Compound, Space group, Method, Cell volume (52 atoms) [Å³]
LiNb6Cl19, No. 51, r2SCAN+rVV10, 1218